Simulation summary

[r²SCAN+rVV10] BaO8Os2 (C2/m): electron density of states mass = 2.7 m_e, effective density of conduction states at 300 K = 1.1e+20 per cm³, distance to the next conduction band of its spin = 0.30 eV, hole mass = 7.5 m_e, hole density of states mass = 14 m_e, effective density of valence states at 300 K = 1.4e+21 per cm³
[r2SCAN] Cs2NpF8 (I4/mmm): electron density of states mass = 29 m_e, effective density of conduction states at 300 K = 4e+21 per cm³, distance to the next conduction band of its spin = 0.00 eV, distance to the conduction bottom of the other spin = 0.76 eV, hole density of states mass = 16 m_e, effective density of valence states at 300 K = 1.7e+21 per cm³